formula & symmetry & functional & remark & surface band gap (semilocal DFT) [eV] \\
\hline
monoclinic GaIn7O12 & C2/c, #15 & a search for surface states (r2SCAN) & may differ on a face or cut of like energy & 1.40 \\